aluminum diboride (AlB2) in No. 191 was studied in PET-MAD-S 1.6 (machine-learned potential), where its unit cell volume (Z = 1) equals 25.10 Å³ and its volume per atom equals 8.365 Å³.